Simulation summary

Calculations on AgVI4 in C2 with r2SCAN yield a calculated E_gap of 1.24 eV.
With r2SCAN, we obtain for Zr₃Ti₂Ni₃ in No. 193 a Zr 4d contribution to N(EF) in states per eV per Zr atom of 0.99, a Ti 3d contribution to N(EF) in states per eV per Ti atom of 1.10 and a Ni 3d contribution to N(EF) in states per eV per Ni atom of 0.47.
With AM05+SOC, we obtain for Heusler-type Mn₃Si (-1.2% uniaxial strain along [001]) (remark: doubtful) a net magnetic moment μ of 0.28 Bohr magnetons per atom.
With r2SCAN+rVV10, we obtain for SrPt₂Bi₂ in No. 129 an interband imaginary permittivity ε″ at 0.5 eV of 73, an interband imaginary permittivity ε″ at 0.75 eV of 37, an interband imaginary permittivity ε″ at 1 eV of 22, an interband imaginary permittivity ε″ at 1.25 eV of 21, an interband imaginary permittivity ε″ at 1.5 eV of 18 and an interband imaginary permittivity ε″ at 2 eV of 17.
With r2SCAN, we obtain for Ca3Hf2O7 in Cmc21 a calculated density of 6.13 g/cm3, a decomposition energy ΔEd (compound minus competing phases) of 20 meV/atom and an atomisation energy per atom of 6.80 eV per atom.
With r2SCAN, we obtain for La₆CoIrPt₂ in No. 146 a small-sphere absorption in water over the 400–700 nm range of 20 μm²/μm³ and a small-sphere absorption in water over the 700–1350 nm range of 5.9 μm²/μm³.
With r2SCAN, we obtain for Li2MgCdP2 in P-4m2 a V/N of 18.3 Å³/atom.
Calculations on P-6m2 TaN(11-20) on Fm-3m Cu(111) with r2SCAN+rVV10 yield a work of interfacial separation of 3.14 J/m2, a minimum distance across the interface d_min of 2.03 Å and a contact potential difference Φ(film) − Φ(substrate) of -0.401 eV.
With r2SCAN with spin–orbit coupling, we obtain for PdSnSe₄ in No. 12 (remark: The undoped crystal's own electrons and holes change the coefficient by 10 μV/K or more up to 10¹⁹ per cm³ at 300 K, up to 10¹⁹ at 600 K and up to 10²⁰ at 900 K, and the second set's often at heavier doping and lower temperature too. Those values, of which some even have their sign reversed, hang on the gap, and on giving electrons and holes the same relaxation time. r2SCAN usually makes a gap too narrow. HSE06 gives these bands a gap of 0.32 eV) a S_undoped(300 K) of -8 μV/K, a S_undoped(600 K) of -18 μV/K and a S_undoped(900 K) of -14 μV/K.
With r2SCAN, we obtain for Y₂ZrZn₆ in No. 191 a normalized volume derivative of the magnetic moment, (V/M)(dM/dV) of 0.53 and a bulk modulus (K) of 83.7 GPa.
Calculations on CaAsS₃ in No. 14 with r2SCAN shifted to the HSE06 gap yield a refractive index for 589 nm light polarised parallel to the b-axis of 2.50, a principal refractive index at 589 nm (8° from a) of 2.52 and a refractive index approximately perpendicular to (001) at a wavelength of 589 nm of 2.57.
With r2SCAN+rVV10, we obtain for K₂SnSb₂Se₆ in No. 147 a mean Bader charge on potassium atoms of 0.82 e, a mean Bader charge on tin atoms of 1.41 e, a mean Bader charge on antimony atoms of 0.92 e and a mean Bader charge on selenium atoms of -0.81 e.
Calculations on CsK₂IrO₄ in No. 139 with r2SCAN yield an occupation n_5p per Cs atom of 5.9, a centre of gravity of the occupied Cs 5p states with respect to the top of the valence band of -7.98 eV, an occupation n_3p per K atom of 6.0, a centre of gravity of the occupied K 3p states with respect to the top of the valence band of -13.50 eV, an occupation n_5d per Ir atom of 6.4 and a centre of gravity of the occupied Ir 5d states with respect to the top of the valence band of -4.15 eV.
With r2SCAN+rVV10 with HSE06 band edges, we obtain for a defect chalcopyrite ZnIn₂Se₄(100)/orthorhombic BaTiO₃(100) junction a valence band offset of the film with respect to the substrate of 0.228 eV and a conduction band offset of the film with respect to the substrate of -1.47 eV.
Calculations on LuMoO₄Cl in No. 2 (+1% biaxial strain in the (001) plane) with PBEsol yield a lowest zone-center optical phonon frequency (negative if imaginary) of 58.78 cm⁻¹, an average high-frequency dielectric constant of 3.878 and a directionally averaged long-wavelength refractive index of 1.969.
Calculations on BaLaAgSe₂S in No. 63 with r2SCAN+rVV10 shifted to the HSE06 gap yield an a-axis refractive index at 589 nm of 2.73, a refractive index for 589 nm light polarised parallel to the b-axis of 2.68 and an index of refraction along c at a wavelength of 589 nm of 2.68.
With r2SCAN+rVV10, we obtain for tetragonal Sn(100) on cubic ScPt(110) a work of interfacial separation of 1.81 J/m2, a minimum distance across the interface d_min of 2.69 Å and a contact potential difference Φ(film) − Φ(substrate) of 0.467 eV.
With r2SCAN+U, we obtain for La₂MgTiO₆ in No. 14 a calculated density of 6.05 g/cm3 and a decomposition energy ΔEd (compound minus competing phases) of -32 meV/atom.
With r2SCAN, we obtain for Lu₃FeCo₂C₃ in No. 131 a largest atom-resolved magnetic moment of 1.89 Bohr magnetons, a magnetization of 0.00 T, a spin polarization ratio at the Fermi energy (absolute value) of 0.00 % and a magnetic energy difference ΔE = E_other − EFM (lowest-energy other order) of -72 meV per magnetic atom.
Calculations on Ag₃IrF₈ in No. 5 with r2SCAN yield a convex hull distance ΔE_hull of 30 meV/atom, an atomisation energy per atom of 3.33 eV per atom, a calculated density of 6.25 g/cm3 and a formation enthalpy with spin-orbit coupling of -1.448 eV per atom.
With r2SCAN, we obtain for BaCu6P4 in I4/mmm a bulk modulus B of 92 GPa.
Calculations on RbBTiO₄ in No. 216 with PBEsol yield a low-frequency dielectric constant of 8.0.
Calculations on Ba6Au3N2 in I4/mmm with r2SCAN yield an occupation n_5p per Ba atom of 6.0, an EF-referenced center of mass of the occupied Ba 5p partial DOS of -13.78 eV, an occupation n_5d per Au atom of 9.9, an EF-referenced center of mass of the occupied Au 5d partial DOS of -4.50 eV, an occupation n_2p per N atom of 4.7 and an EF-referenced center of mass of the occupied N 2p partial DOS of -1.51 eV.
With r2SCAN, we obtain for La₇Sn₃N₂ in No. 65 a L* (CIELAB colour) of 74, a CIE a* of 0.00, a b* (CIELAB color) of 1 and a C* of 1.
Calculations on HgAl₄As₄S in No. 160 with PET-OMAD-S (machine-learned potential) yield a heat of formation of -0.42 eV per atom.
With r2SCAN, we obtain for Zr₃Sn in No. 63 a calculated band gap in the presence of spin-orbit coupling of 0.00 eV. In experiments on Zr3Sn (A15, Pm-3n), the band gap is 0 eV (a metal, no gap).
Calculations on orthorhombic FeSi₂ (-1.5% biaxial strain in the (100) plane) with HSE06 yield a calculated smallest direct gap of 1.768 eV, an E_strain of 8.966 meV/atom and a mean in-plane normal stress in the tension-positive convention of -8.144 GPa. Experimentally, unstrained FeSi2 (β, Cmce) has a smallest direct gap of 0.87 eV (298 K, optical measurements).
Calculations on Hg₃ZrO₂F₆ in No. 164 with r2SCAN+rVV10 yield a convex hull distance ΔE_hull of 1 meV/atom, an atomisation energy per atom of 3.88 eV per atom, a calculated density of 6.51 g/cm3 and a formation enthalpy with spin-orbit coupling of -2.272 eV per atom.
With r2SCAN with HSE06 band edges, we obtain for IrMo on amorphous ZrO2 (remark: a learned potential made the glass; doubtful) a barrier height ΦBp of 3.56 eV.
With rVV10, we obtain for C₆H₆Br₂N₂O in No. 2 (on the lattice of C6H6I2N2O) a calculated smallest direct gap of 2.449 eV.
Calculations on Heusler TiCu₂Al (-1.6% biaxial strain in the (001) plane) with PBEsol yield a lowest zone-center optical phonon frequency (negative if imaginary) of 146.2 cm⁻¹.
Calculations on Ta₁₄NbW in No. 65 with r2SCAN yield an ε′(633 nm) of -3.2 and an imaginary part of the dielectric constant at a wavelength of 633 nm of 8.3.